Simulation summary

We ran MACE-MPA-0+D3(BJ) (machine-learned potential) on tetragonal lead(II) titanate (#99) and found that its cell volume V is 64.81 Å³, its number of atoms in the cell is 5 and its volume per atom is 12.96 Å³.
We ran MACE-MPA-0+D3(BJ) (machine-learned potential) on PSe2 (C2) (remark: doubtful) and found that its cell volume V is 633.1 Å³ and its number of formula units Z is 8.
When RbLiZnS2 (#119) is calculated with SCAN+rVV10, the cell volume V is 209.8 Å³ and the number of formula units Z is 2.
When Sc3MgC4 (#71) is calculated with r2SCAN, the cell volume V is 193.9 Å³ and the number of formula units Z is 2.
We ran r²SCAN+rVV10 on KLi2Ru2P2 (I4/mmm) and found that its cell volume V is 290.5 Å³, its number of formula units Z is 2 and its volume per atom is 20.75 Å³.
We ran r2SCAN on NiB4 (#166) and found that its cell volume V (hexagonal axes) is 109.0 Å³ and its number of formula units Z is 3.
When Al6As4BiSb (#21) is calculated with PBEsol, the cell volume V (24 atoms) is 604.7 Å³ and the volume per atom is 25.20 Å³.
When BaSn2O3 (#34) is calculated with r2SCAN, the cell volume V (24 atoms) is 513.6 Å³ and the volume per atom is 21.40 Å³.
We ran PBE on BaCoSnTe4 (#82) and found that its cell volume V (14 atoms) is 506.0 Å³ and its volume per atom is 36.14 Å³.
When ordered Ba2.5Sr0.5LaIn4 (#139) is calculated with PET-MAD-S 1.6 (machine-learned potential), the cell volume V is 1148 Å³ and the number of atoms in the cell is 32.
We ran RPBE on C11b Cr2Al (#139) and found that its cell volume V (6 atoms) is 77.31 Å³.
When Al2SiO5 (C2/c) is calculated with rigid-ion Morse (force field), the cell volume V (Z = 4) is 271.6 Å³ and the volume per atom is 8.487 Å³.
We ran PBEsol on ordered SrZr0.5Ti0.5O3 (#38) and found that its cell volume V is 263.5 Å³ and its number of atoms in the cell is 20.
When Ba2TiSiO6 (#225) is calculated with PBEsol, the cell volume V (40 atoms) is 463.3 Å³.
We ran r2SCAN on Mg3Hg2In (#51) and found that its cell volume V (Z = 2) is 254.8 Å³.
We ran PBE on Ba2Sn (#62) and found that its cell volume V is 534.8 Å³ and its number of atoms in the cell is 12.
We ran PBEsol on ZrS2 (P21/c) and found that its cell volume V is 238.2 Å³ and its number of atoms in the cell is 12.
When fcc elemental iron is calculated with SevenNet-0 (machine-learned potential) (remark: not the ground state), the cell volume V is 42.66 Å³ and the number of atoms in the cell is 4.
We ran HSE06 on Mg2Cd3S3Te2 (#160) and found that its cell volume V (hexagonal axes) is 847.7 Å³ and its number of formula units Z is 3.
We ran MACE-MPA-0 (machine-learned potential) on InGaB2N4 (P1) and found that its cell volume V is 224.3 Å³ and its number of formula units Z is 3.
When RbK2Cl3 (#71) is calculated with PET-OMAD-S (machine-learned potential), the cell volume V (Z = 2) is 383.3 Å³.
When CoNiB (#69) is calculated with SevenNet-0 (machine-learned potential), the cell volume V is 209.6 Å³ and the number of atoms in the cell is 24.
We ran PBEsol on YGaAl2 (#123) and found that its cell volume V is 74.68 Å³ and its number of atoms in the cell is 4.
When ordered Ge0.5Si2.5N4 (#6) is calculated with PET-MAD-S 1.6 (machine-learned potential), the cell volume V is 149.8 Å³, the number of atoms in the cell is 14 and the volume per atom is 10.70 Å³.
When B2NP (#187) is calculated with rev-vdW-DF2, the cell volume V (Z = 1) is 49.40 Å³ and the volume per atom is 12.35 Å³.
We ran MACE-MPA-0 (machine-learned potential) on Co2NiSi6 (#63) and found that its cell volume V is 470.8 Å³ and its number of atoms in the cell is 36.
We ran r2SCAN on Y4Pt3Zn (#44) and found that its cell volume V is 361.8 Å³ and its number of atoms in the cell is 16.
We ran LDA on B2 VRu (#221) and found that its cell volume V (2 atoms) is 25.65 Å³ and its volume per atom is 12.82 Å³.
We ran PBE+D3(BJ) on LaVSe2Te2 (#187) and found that its cell volume V is 163.4 Å³ and its number of formula units Z is 1.
When ordered In0.25Ga0.75P0.5As0.5 (#8) is calculated with PET-OMAD-S (machine-learned potential), the cell volume V (16 atoms) is 362.5 Å³.
When CrBC (#187) is calculated with r2SCAN, the cell volume V is 22.26 Å³ and the number of atoms in the cell is 3.
When L12 HfIr3 is calculated with PBE, the cell volume V is 62.32 Å³ and the number of atoms in the cell is 4.